Computed values

DFT (PBE) gives SrMnGe3 (No. 194) a unit cell volume of 196.3 Å³ and a number of formula units Z of 2. r2SCAN meta-GGA predicts that BaAu3In4 (No. 123) has a unit cell volume of 201.9 Å³ and a number of formula units Z of 1. HSE06 hybrid DFT predicts that manganese(II) arsenate (No. 14) has a unit cell volume (26 atoms) of 342.4 Å³ and a volume per atom of 13.17 Å³. HSE06 hybrid DFT gives Ba3C (Cmme) a unit cell volume of 703.4 Å³ and a number of atoms in the cell of 16. EAM (force field) gives L10 PdFe a unit cell volume of 26.73 Å³ and a number of atoms in the cell of 2. r2SCAN+D3(BJ) gives monoclinic indium monoselenide a unit cell volume of 214.9 Å³ and a number of atoms in the cell of 8. r2SCAN+rVV10 predicts that Mg3ZnTe4 (No. 121) has a unit cell volume of 512.5 Å³ and a number of formula units Z of 2. r2SCAN meta-GGA predicts that BaIr2GeB (No. 107) has a unit cell volume (10 atoms) of 195.5 Å³.